With r²SCAN+rVV10 with HSE06 band edges, we obtain for the hexagonal La(0001)/trigonal MgO$_{2}$H$_{2}$(0001) contact (remark: this method failed a lab check: a barrier's change between two metals on one substrate) an n-type SBH of 1.34 eV and a p-type SBH of 5.20 eV.

Calculations on Ta2Ni on β-Ga2O3(100) with r²SCAN with HSE06 band edges (remark: this method failed its lab check) yield an n-type SBH of 0.42 eV and a p-type SBH of 3.77 eV.

With r²SCAN+rVV10 with HSE06 band edges, we obtain for Fd-3m LaMg2(100) on Pm-3m RbHgF3(100), fit 2 (remark: this method failed a lab check: a barrier's change between two metals on one substrate) an n-type SBH of -0.346 eV and a p-type SBH of 2.57 eV.

Calculations on a Sr(111) coating on KCl(001) with r²SCAN+rVV10 with HSE06 band edges yield an n-type SBH of 1.05 eV.

Calculations on amorphous Be0.8Si0.2O1.2 on Si with r²SCAN with hybrid band edges (remark: a learned potential made the glass; this method failed its lab check) yield a conduction-edge offset (Be$_{0.8}$Si$_{0.2}$O$_{1.2}$ relative to Si) of 2.344 eV and a valence-edge offset (hole barrier) of 4.894 eV.

With r²SCAN with HSE06 band edges, we obtain for In$_{2}$AsP(001) covered by Cr$_{3}$Si (remark: this method failed a lab check: a barrier's change between two contacts on one III–V crystal; this method failed a lab check: a barrier's change between two nitrides or other such compounds on Si or Ge) an n-type SBH of -0.09 eV and a p-type SBH of 0.84 eV.

With r²SCAN+rVV10 with HSE06 band edges, we obtain for Fm-3m Au(111) on R-3m RbLuSe2(10-14) (remark: this method failed a lab check: a barrier's change between two metals on one substrate) an n-type SBH of 1.52 eV and a p-type SBH of 1.14 eV.

Calculations on single-layer ZrS$_{3}$ in contact with Cu(100) with r²SCAN+rVV10 with HSE06 band edges (remark: the sheet didn't stay whole; this method failed a lab check: a barrier's change between two contacts, against spectra) yield an n-type SBH of 0.333 eV and a p-type SBH of 1.69 eV.

Calculations on the β′-TaRu(101)/trirutile ZnSb$_{2}$O$_{6}$(100) contact with r²SCAN+rVV10 with HSE06 band edges (remark: this method failed a lab check: a barrier's change between two metals on one substrate) yield an n-type SBH of -0.60 eV and a p-type SBH of 3.41 eV.

Calculations on the monoclinic MoO$_{2}$(100)/cubic Ba$_{2}$MgWO$_{6}$(111) contact with r²SCAN+rVV10 with HSE06 band edges (remark: this method failed a lab check: a barrier's change between two metals on one substrate) yield an n-type SBH of 1.93 eV and a p-type SBH of 2.36 eV.

With r²SCAN with HSE06 band edges, we obtain for 3C-SiC(001) covered by IrGa (remark: this method failed its lab check) an n-type SBH of 0.90 eV and a p-type SBH of 1.32 eV.

With r²SCAN with HSE06 band edges, we obtain for Be on InAlAs2(001) (remark: this method failed a lab check: a barrier's change between two contacts on one III–V crystal; this method failed a lab check: a barrier's change between two nitrides or other such compounds on Si or Ge) an n-type SBH of 0.38 eV and a p-type SBH of 0.98 eV.

Calculations on the tetragonal TaO$_{2}$(101)/cubic KMnF$_{3}$(111) contact with r²SCAN+rVV10 with HSE06 band edges (remark: this method failed a lab check: a barrier's change between two metals on one substrate) yield an n-type SBH of 1.43 eV and a p-type SBH of 3.64 eV.

With r²SCAN with HSE06 band edges, we obtain for AlN(10-10) covered by NbRh (remark: this method failed its lab check) an n-type SBH of 2.65 eV and a p-type SBH of 2.96 eV.

Calculations on CdTe(001) covered by TaPt$_{3}$ with r²SCAN with HSE06 band edges (remark: this method failed its lab check) yield an n-type SBH of 0.78 eV and a p-type SBH of 0.46 eV.

With r²SCAN+rVV10 with HSE06 band edges, we obtain for single-layer SnSe$_{2}$ in contact with TiS$_{2}$ (remark: this method failed a lab check: a barrier's change between two contacts, against spectra) an n-type SBH of 0.743 eV and a p-type SBH of 0.692 eV.

With r²SCAN with HSE06 band edges, we obtain for Si(110) covered by Ca$_{5}$Au$_{3}$ (remark: this method failed its lab check) an n-type SBH of 0.61 eV and a p-type SBH of 0.51 eV.

Calculations on AlN(000-1) covered by VPt$_{3}$ with r²SCAN with HSE06 band edges (remark: this method failed its lab check) yield an n-type SBH of 3.03 eV and a p-type SBH of 2.58 eV.

Calculations on the cubic VH$_{2}$(111)/α-SnWO$_{4}$(100) contact with r²SCAN+rVV10 with HSE06 band edges (remark: this method failed a lab check: a barrier's change between two metals on one substrate) yield an n-type SBH of 0.14 eV and a p-type SBH of 1.63 eV.

Calculations on the monoclinic TaAs$_{2}$(100)/cubic Na$_{2}$S(111) contact with r²SCAN+rVV10 with HSE06 band edges (remark: this method failed a lab check: a barrier's change between two metals on one substrate) yield an n-type SBH of 1.09 eV and a p-type SBH of 2.49 eV.

With r²SCAN+rVV10 with HSE06 band edges, we obtain for the orthorhombic PtSi(101)/orthorhombic As$_{2}$O$_{5}$(100) contact (remark: this method failed a lab check: a barrier's change between two metals on one substrate) an n-type SBH of 0.14 eV and a p-type SBH of 3.65 eV.

With r²SCAN+rVV10 with HSE06 band edges, we obtain for the tetragonal PaAs$_{2}$(001)/monoclinic Al$_{2}$O$_{3}$(100) contact (remark: this method failed a lab check: a barrier's change between two metals on one substrate) an n-type SBH of 3.53 eV and a p-type SBH of 3.11 eV.

Calculations on the TiSi$_{2}$(010) (Fddd)/hexagonal perovskite Ba$_{5}$Ta$_{4}$O$_{15}$(0001) contact with r²SCAN+rVV10 with HSE06 band edges (remark: this method failed a lab check: a barrier's change between two metals on one substrate) yield an n-type SBH of 0.20 eV and a p-type SBH of 4.14 eV.

Calculations on a Ta$_{0.7}$Si$_{0.3}$O$_{2.35}$/4H-SiC gate stack with r²SCAN with hybrid band edges (remark: a learned potential made the glass; this method failed a lab check: barrier for electrons) yield a conduction-edge offset (Ta$_{0.7}$Si$_{0.3}$O$_{2.35}$ relative to 4H-SiC) of 0.565 eV.